Calculated properties

We ran r2SCAN+U on Ni2GaO5B in Pbam and found that its formation energy is -1.9 eV per atom.